Compound & Symmetry & Method & Remark & Result \\
\hline
BaCaSn2O6 & Fm-3m & PBEsol & - & conventional cell volume 541.9 Å³; number of formula units Z 4 \\
L10 PdFe & - & CHGNet 0.3.0 (machine-learned potential) & doubtful: it relaxed to a cell whose proportions differ from the given one's by over 8% & conventional cell volume (2 atoms) 27.73 Å³ \\
Na$_{2}$InAlS$_{4}$ & I$\bar{4}$, no. 82 & r2SCAN+rVV10 & - & unit-cell volume 382.1 Å³; number of formula units Z 2 \\
CaCu$_{2}$Sn$_{2}$Te$_{4}$ & I$\bar{4}$m2, no. 119 & r2SCAN+rVV10 & - & cell volume (Z = 4) 1018 Å³; volume per atom 28.29 Å³ \\
CuAlSeTe & I2$_{1}$2$_{1}$2$_{1}$, no. 24 & PET-OMat-S (machine-learned potential) & - & unit cell volume (Z = 4) 400.4 Å³ \\
Sn$_{2}$GeSiO$_{8}$ & I$\bar{4}$, no. 82 & MACE-MPA-0+D3(BJ) (machine-learned potential) & - & unit-cell volume 245.4 Å³; number of formula units Z 2 \\
YCd & R$\bar{3}$m, no. 166 & PBEsol & - & conventional cell volume (hexagonal axes) 150.5 Å³; number of atoms in the cell 6 \\
La$_{2}$CoSn$_{2}$ & C2/m, no. 12 & r2SCAN & - & volume of the unit cell 549.6 Å³; number of formula units Z 4; volume per atom 27.48 Å³ \\